crystal & symmetry & method & result \\
\hline
OsNb8Mo3O32 & P1 & DFT (r2SCAN) & magnetic moment per formula unit 0.00 μB \\
NaZnPO4 (sodium zinc phosphate) & P21/c, monoclinic & DFT-PBEsol & magnetic moment 0.00 μB per formula unit \\
BaMnO3 (barium manganite) & P-6m2, hexagonal & DFT (r2SCAN) & total spin moment 0.00 μB per formula unit \\
Lu3Pt4Ge4 (lutetium platinum germanide) & Immm, orthorhombic & DFT (r2SCAN) & magnetic moment per formula unit 0.00 μB \\